First-principles data

GGA-PBEsol predicts that orthorhombic ordered GaAs0.75Sb0.25 in #38 has a volume of the conventional unit cell (16 atoms) of 386.4 Å³ and a volume per atom of 24.15 Å³. rVV10 predicts that C7H8Se in P21 has a volume of the conventional unit cell (Z = 2) of 335.6 Å³. HSE06+D3 predicts that monoclinic C4H6S2 in #14 has a volume of the conventional unit cell (Z = 4) of 580.1 Å³. SevenNet-l3i5 (machine-learned potential) gives wurtzite CdO in #186 a volume of the conventional unit cell (4 atoms) of 68.45 Å³. r²SCAN gives orthorhombic DyCo3Si2 in #74 a volume of the conventional unit cell of 317.5 Å³ and a number of atoms in the cell of 24. GGA-PBEsol predicts that cubic Ti8CN in #225 has a volume of the conventional unit cell (Z = 4) of 572.6 Å³ and a volume per atom of 14.31 Å³. PET-OMat-S (machine-learned potential) predicts that monoclinic Sr2AgAuO4 in #12 has a volume of the conventional unit cell of 259.3 Å³ and a number of formula units Z of 2. SevenNet-l3i5 (machine-learned potential) gives δ-AuSn in P63/mmc a volume of the conventional unit cell (4 atoms) of 95.52 Å³ and a volume per atom of 23.88 Å³. r²SCAN gives hexagonal La5Sn3P in #193 a volume of the conventional unit cell of 581.9 Å³ and a number of atoms in the cell of 18. r²SCAN gives orthorhombic SrIrAl4 in #63 a volume of the conventional unit cell (Z = 4) of 475.7 Å³. GGA-PBEsol gives monoclinic ordered In0.2Ga0.4Al0.4P0.6Sb0.4 in #8 a volume of the conventional unit cell of 484.3 Å³ and a number of atoms in the cell of 20. r²SCAN predicts that KLiMoO4 in P1 has a volume of the conventional unit cell (Z = 1) of 131.2 Å³. r²SCAN predicts that V12FeSn3 in Pmmm has a volume of the conventional unit cell (16 atoms) of 231.0 Å³ and a volume per atom of 14.44 Å³. PBE0 predicts that Ruddlesden-Popper Sr2TiO4 has a volume of the conventional unit cell of 188.9 Å³ and a number of formula units Z of 2. LDA predicts that monoclinic HfSnS4 in #12 has a volume of the conventional unit cell of 506.3 Å³ and a number of formula units Z of 4. r2SCAN+rVV10 predicts that cubic Rb2PbCdBr6 in #225 has a volume of the conventional unit cell of 1451 Å³, a number of formula units Z of 4 and a volume per atom of 36.27 Å³.